Computed values

When ScGd$_3$O in Pm$\bar{3}$m is calculated with TM (remark: not the ground state), the total magnetic moment per formula unit is 22.10 μB.
We ran LDA on ZnMn2Te4 in Fd-3m and found that its total magnetic moment per formula unit is 7.53 μB.
We ran PBEsol on HgPd$_5$P in P4/mmm and found that its total magnetic moment per formula unit is 0.00 μB.
We ran r2SCAN on Co$_2$FeGe in P4/mmm and found that its total magnetic moment per formula unit is 5.81 μB.
We ran HSE06 on Ni$_3$Pt$_5$ in I$\bar{4}$m2 (remark: another spin order may be lower) and found that its total magnetic moment per formula unit is 4.89 μB.
When U$_3$Si (triuranium silicide) in Pm$\bar{3}$m is calculated with PBE, the total magnetic moment per formula unit is 0.00 μB.
We ran r²SCAN+U on AlFe$_2$O$_4$ in I$\bar{4}$m2 and found that its total magnetic moment per formula unit is 0.00 μB.
We ran r2SCAN on TiCaC in P4/nmm (remark: the magnetic order is undecided) and found that its total magnetic moment per formula unit is 0.01 μB.
We ran r2SCAN on cubic magnesium stannide and found that its total magnetic moment per formula unit is 0.00 μB.
When Al$_2$Gd in Fd$\bar{3}$m is calculated with optB86b-vdW, the total magnetic moment per formula unit is 7.36 μB.
We ran r2SCAN on ZrCuAl in R-3m and found that its total magnetic moment per formula unit is 1.0 μB.
We ran r2SCAN on NaKGeF$_6$ in P312 and found that its total magnetic moment per formula unit is 0.00 μB.